Computed values

At the PBEsol+DMFT level, tetragonal Ta2W2Ti in I4mm, no. 107 shows a Sommerfeld coefficient of 17.110 mJ/(mol K²).
At the r2SCAN level, hexagonal BaNi2In in P63/mmc, no. 194 shows an energy above the convex hull of 104 meV per atom, an E_coh of 3.62 eV/atom, an electronic DOS g(EF) of 0.69 per eV per atom, a band-structure Sommerfeld coefficient γ_band of 6.56 mJ/(mol K²) and a ρ_calc of 6.57 g/cm³.
According to r2SCAN, orthorhombic NbCoRhIr in Pmmm, no. 47 has an energy above the convex hull of 22 meV per atom, an E_coh of 6.36 eV/atom, an electronic DOS g(EF) of 0.52 per eV per atom, a band-structure Sommerfeld coefficient γ_band of 4.88 mJ/(mol K²), a ρ_calc of 13.25 g/cm³ and a SOC-corrected formation energy of -0.433 eV/atom.
At the r2SCAN level, ZnGa4Al in C2/c shows an energy above the convex hull of 120 meV per atom, an E_coh of 2.62 eV/atom, an electronic DOS g(EF) of 0.37 per eV per atom, a band-structure Sommerfeld coefficient γ_band of 5.28 mJ/(mol K²) and a ρ_calc of 5.86 g/cm³.
According to r2SCAN, tetragonal La2PtCu3As4 in P-4m2, no. 115 has an energy above the convex hull of 108 meV per atom, an E_coh of 4.48 eV/atom, an electronic DOS g(EF) of 0.29 per eV per atom, a band-structure Sommerfeld coefficient γ_band of 6.9 mJ/(mol K²), a ρ_calc of 8.54 g/cm³ and a SOC-corrected formation energy of -0.799 eV/atom.
According to r2SCAN, URh6Pb in P4/mmm has an energy above the convex hull of 0.0 meV per atom, an E_coh of 5.50 eV/atom, an electronic DOS g(EF) of 0.78 per eV per atom, a band-structure Sommerfeld coefficient γ_band of 14.72 mJ/(mol K²), a ρ_calc of 13.87 g/cm³ and a SOC-corrected formation energy of -0.409 eV/atom.
According to r2SCAN, rhombohedral Mg2Rh3Sb2 in R3m, no. 160 has an energy above the convex hull of 0.0 meV per atom, an E_coh of 4.19 eV/atom, an electronic DOS g(EF) of 0.19 per eV per atom, a band-structure Sommerfeld coefficient γ_band of 3.08 mJ/(mol K²), a ρ_calc of 8.23 g/cm³ and a SOC-corrected formation energy of -0.634 eV/atom.
According to PET-OMAD-S (machine-learned potential), cubic Mo3In in Pm-3n, no. 223 has a lowest zone-center optical phonon frequency (negative if imaginary) of 109.6 cm⁻¹, an orientation-averaged linear thermal expansion coefficient αL(300 K) of 7.018 ×10⁻⁶ K⁻¹, a Grüneisen γ(300 K) of 1.974, a constant-pressure heat capacity (Cp) at 300 K of 94.32 J/(mol K) and a third-law entropy at 298.15 K of 119.80 J/(mol K).
According to r2SCAN, Pt3AuZn4 in P4/mmm has an energy above the convex hull of 6 meV per atom, an E_coh of 3.82 eV/atom, an electronic DOS g(EF) of 0.24 per eV per atom, a band-structure Sommerfeld coefficient γ_band of 4.48 mJ/(mol K²), a ρ_calc of 14.9 g/cm³ and a SOC-corrected formation energy of -0.504 eV/atom.
According to r2SCAN, tetragonal PuNi2Si2 in I4/mmm, no. 139 has an energy above the convex hull of 0.0 meV per atom, an E_coh of 5.12 eV/atom, an electronic DOS g(EF) of 0.96 per eV per atom, a band-structure Sommerfeld coefficient γ_band of 11.35 mJ/(mol K²), a ρ_calc of 9.25 g/cm³ and a SOC-corrected formation energy of -0.743 eV/atom.
According to PBEsol+DMFT, a (110) slab of Heusler TiFe2Ga (film thickness 4.1 Å) has a Sommerfeld coefficient of 32.144 mJ/(mol K²).
According to r2SCAN, cubic Zn2Ge3O8 in P4332, no. 212 has a CV at 50 K of 25 J/(mol K), a CV at 100 K of 82 J/(mol K), a CV at 200 K of 176 J/(mol K), a CV at 298 K of 231 J/(mol K), a CV at 600 K of 295 J/(mol K) and a CV at 1000 K of 313 J/(mol K).
At the r2SCAN level, Zn3ScGaO6 in R3m shows a phonon entropy at 50 K of 12 J/(mol K), a phonon entropy at 100 K of 50 J/(mol K), a phonon entropy at 200 K of 136 J/(mol K), a phonon entropy at 298 K of 213 J/(mol K), a phonon entropy at 600 K of 380 J/(mol K) and a phonon entropy at 1000 K of 514 J/(mol K).
At the r2SCAN level, hexagonal Mg3Ru3Ga2B in P-62m, no. 189 shows an energy above the convex hull of 54 meV per atom, an E_coh of 4.25 eV/atom, an electronic DOS g(EF) of 0.47 per eV per atom, a band-structure Sommerfeld coefficient γ_band of 9.99 mJ/(mol K²) and a ρ_calc of 7.01 g/cm³.
At the r2SCAN level, rhombohedral Ca6N2Se3 in R-3c, no. 167 shows a phonon entropy at 50 K of 28 J/(mol K), a phonon entropy at 100 K of 102 J/(mol K), a phonon entropy at 200 K of 233 J/(mol K), a phonon entropy at 298 K of 328 J/(mol K), a phonon entropy at 600 K of 509 J/(mol K) and a phonon entropy at 1000 K of 647 J/(mol K).
At the r2SCAN level, CaSn(BO3)2 in R-3 shows a phonon entropy at 50 K of 6 J/(mol K), a phonon entropy at 100 K of 31 J/(mol K), a phonon entropy at 200 K of 92 J/(mol K), a phonon entropy at 298 K of 147 J/(mol K), a phonon entropy at 600 K of 277 J/(mol K) and a phonon entropy at 1000 K of 391 J/(mol K).
According to r2SCAN, tetragonal Pt2AuIn in I4/mmm, no. 139 has an energy above the convex hull of 40 meV per atom, an E_coh of 4.64 eV/atom, an electronic DOS g(EF) of 0.27 per eV per atom, a band-structure Sommerfeld coefficient γ_band of 2.56 mJ/(mol K²), a ρ_calc of 17.31 g/cm³ and a SOC-corrected formation energy of -0.321 eV/atom.
According to r2SCAN, SrRh6As4 in P-6m2 has an energy above the convex hull of 15 meV per atom, an E_coh of 4.85 eV/atom, an electronic DOS g(EF) of 0.48 per eV per atom, a band-structure Sommerfeld coefficient γ_band of 12.3 mJ/(mol K²) and a ρ_calc of 9.58 g/cm³.
At the r2SCAN level, chalcopyrite BeGeP2 shows an orientation-averaged linear thermal expansion coefficient αL(300 K) of 4.766 ×10⁻⁶ K⁻¹, a Grüneisen γ(300 K) of 0.697, a constant-pressure heat capacity (Cp) at 300 K of 78.84 J/(mol K) and a third-law entropy at 298.15 K of 77.56 J/(mol K).
According to r2SCAN, tetragonal La2Pt4Sn3Bi in P-4m2, no. 115 has an energy above the convex hull of 78 meV per atom, an E_coh of 5.15 eV/atom, an electronic DOS g(EF) of 0.58 per eV per atom, a band-structure Sommerfeld coefficient γ_band of 13.6 mJ/(mol K²), a ρ_calc of 11.51 g/cm³ and a SOC-corrected formation energy of -0.848 eV/atom.
According to PBEsol+DMFT, 1T-NbS2 in P-3m1, no. 164 (+2% strain applied along the [11-20] axis) has a Sommerfeld coefficient of 5.514 mJ/(mol K²). In the lab, unstrained NbS2 (2H, P63/mmc) shows a Sommerfeld coefficient of 18 mJ/(mol K²) (approximate value).
According to r2SCAN, tetragonal Hf4NbPd3 in P4/mmm, no. 123 has an energy above the convex hull of 82 meV per atom, an E_coh of 5.98 eV/atom, an electronic DOS g(EF) of 0.98 per eV per atom, a band-structure Sommerfeld coefficient γ_band of 18.56 mJ/(mol K²), a ρ_calc of 12.62 g/cm³ and a SOC-corrected formation energy of -0.460 eV/atom.
At the r2SCAN level, cubic SrLaNi4 in F-43m, no. 216 shows an energy above the convex hull of 124 meV per atom, an E_coh of 4.14 eV/atom, an electronic DOS g(EF) of 0.87 per eV per atom, a band-structure Sommerfeld coefficient γ_band of 12.24 mJ/(mol K²) and a ρ_calc of 7.82 g/cm³.
According to r2SCAN, harmonic, orthorhombic ErCoAl3 in Pnma, no. 62 has a r²SCAN-calculated S_vib at 298 K of 137.0 J/(mol K), a frequency of the top phonon branch at Γ at the r2SCAN level, ignoring LO-TO splitting of 403 cm⁻¹, a wavenumber of the largest imaginary mode at the r²SCAN level (written as negative, 0 if absent) of 0 cm⁻¹, a r2SCAN frequency of the lowest optical mode at Γ (negative values denote imaginary frequencies) of 70 cm⁻¹, an average phonon frequency ⟨ω⟩ calculated with r2SCAN of 224 cm⁻¹ and a vibrational zero-point energy at the r²SCAN level of 41.7 meV per atom.